First-principles data

At the LDA (VWN) level, Ti2SrSnO6 (space group P4/mmm, tetragonal) shows a theoretical smallest direct gap of 1.677 eV.